DFT results

compound	symmetry	system	theory	remark	result
IrSb3S6	P21/m	-	r²SCAN+rVV10	-	E_above_hull 60 meV per atom; cohesion energy 3.78 eV atom⁻¹; D_calc 5.51 g cm⁻³; SOC-corrected formation energy -0.327 eV atom⁻¹
HfRh2Pt	P4/mmm	-	DFT (PBEsol)	-	formation energy from the elements -0.91 eV atom⁻¹
BaSn2(OH)6	R-3	-	TASK	-	theoretical difference between the minimum direct gap and the fundamental gap with the TASK functional 0.83 eV
Mg3WN4	Pmn21	gap: HSE06	the Bethe-Salpeter equation (on r²SCAN's bands)	-	S1 exciton binding energy (BSE) 1.089 eV; splitting between the lowest singlet and the lowest bright exciton 26 meV; E(first non-dark singlet) − E(S1) 26 meV; total oscillator strength of the lowest bright exciton 0.16 per nm³; oscillator strength of the first bright exciton along its strongest polarization direction 0.5 per nm³; exciton singlet–triplet splitting 305.8 meV
Sr6SeSTe4	C2/m	-	DFT (r2SCAN)	doubtful	conduction-band effective mass 0.38 m₀
CsHg2	Imma	-	DFT (r2SCAN)	-	interband imaginary permittivity ε″ at 3 eV 11; interband imaginary permittivity ε″ at 5 eV 2.9
Cu9(PO4)8	P-1	-	r²SCAN+U	-	rigidity modulus 34 GPa; E-modulus 83 GPa
Fe2As2O7·2H2O	P21/c	-	r²SCAN+U	-	4p orbital population per As atom (occupied states) 1.2; DOS-weighted average of E − E_VBM over occupied As 4p states -6.78 eV; 2p orbital population per O atom (occupied states) 5.0; DOS-weighted average of E − E_VBM over occupied O 2p states -4.81 eV
La2Mn3IrSi4	P-4m2	-	DFT (r2SCAN)	-	atomic volume 18.2 Å³/atom
WAlO4	Immm	-	N12	doubtful: it includes the strain energy of another functional's geometry	energy relative to the Cmmm ordering 98.34 meV per atom
Sc2InAlN4	Cmmm	-3% biaxial strain in the (100) plane	DFT (PBEsol)	-	atomic volume 10.4 Å³/atom
rock-salt TiC	Fm-3m	electrons	HSE06 with spin–orbit coupling	-	thermopower at 600 K for a doping level of 1e+18 cm⁻³ -6 μV/K; thermopower at 600 K for a doping level of 1e+19 cm⁻³ -6 μV/K; thermopower at 600 K for a doping level of 1e+20 cm⁻³ -6 μV/K; thermopower at 600 K for a doping level of 1e+21 cm⁻³ -6 μV/K
Sc3Ni2Zn	P4/mmm	-	DFT (PBEsol)	-	lowest zone-center optical phonon frequency (negative if imaginary) 93.67 cm-1
CsKPbO3	C2/c	-	DFT (r2SCAN)	-	conduction-band effective mass 0.55 m₀
SnInO4	I-4m2	Pb substituting for Sn, 1 in 5	PET-MAD-S 1.6 (machine-learned potential)	-	energy of substitution 2.69 eV
iridium diselenide (IrSe2)	Pnma	-	r²SCAN with spin–orbit coupling	The undoped crystal's own electrons and holes change the coefficient by 10 μV/K or more up to 10²¹ per cm³ at 300 K, up to 10²¹ at 600 K and up to 10²¹ at 900 K, and the second set's often at heavier doping and lower temperature too. Those values hang on the overlap, and on giving electrons and holes the same relaxation time. r2SCAN can close a real gap. HSE06 gives these bands no gap	300 K conductivity-to-relaxation-time ratio (undoped) 60 ×10¹⁸ per Ω m s; 600 K conductivity-to-relaxation-time ratio (undoped) 69 ×10¹⁸ per Ω m s; 900 K conductivity-to-relaxation-time ratio (undoped) 77 ×10¹⁸ per Ω m s